DFT results

compound, symmetry, method, result
Cr2SbTe6, P-31m, DFT (LDA), conventional cell volume 230.8 Å³; number of formula units Z 1
strontium platinum antimonide SrPt2Sb2, P4/nmm, DFT-r2SCAN, volume of the conventional unit cell (Z = 2) 234.1 Å³; volume per atom 23.41 Å³
sodium strontium neptunium chloride NaSrNpCl6, P-31c, r2SCAN+U, unit cell volume 550.3 Å³; number of formula units Z 2
magnesium mercury zinc selenide MgHgZn2Se4, Cm, DFT-PBEsol, conventional cell volume 396.7 Å³; number of formula units Z 2